DFT results

DFT (r2SCAN) run on rhombohedral CaYPS (#160) finished: average volume per atom = 23.3 Å^3/atom
r²SCAN+U run on orthorhombic FeAsO4 (#31) finished: magnetic moment per atom = 0.00 μB per atom
r²SCANh run on trigonal Mg2SiO4 (#164), +3.6% strain along the [11-20] axis, no transverse cell relaxation finished: calculated band gap Eg = 6.26 eV; vs measured: unstrained Mg2SiO4 (forsterite, Pnma): band gap 8.7 eV (300 K, normal-incidence specular reflectance)
r²SCAN+U run on tetragonal Rb2CoNpO6 (#139) finished: NN Co–O separation = 1.84 Å, NN Np–O separation = 1.85 Å, NN Rb–O separation = 2.86 Å
r²SCAN+rVV10 run on rhombohedral Y4N3 (#166) finished: Y 4d contribution to N(EF) in states per eV per Y atom = 0.36, N 2p contribution to N(EF) in states per eV per N atom = 0.025
r²SCAN with HSE06 band edges run on orthorhombic perovskite CaHfS3, Mn incorporated on the Hf sublattice (Mn(Hf)), in the growth limit that most favours this defect (remark: further charges may be stable) finished: E_f(q = -1, EF = E_VBM) = 1.78 eV, E_f(q = -2, EF = E_VBM) = 2.81 eV
hybrid DFT (HSE06) run on trigonal Sn3SeTe2 (#156), P3m1 configuration, 33% heteroatomic pairs (remark: doubtful: it includes the strain energy of another functional's geometry) finished: total energy with respect to the P-3m1 configuration with 33% unlike-atom pairs = -0.058 meV per atom
DFT (r2SCAN) run on ZrRhCu4 (F-43m) finished: DOS at the Fermi level = 0.73 per eV per atom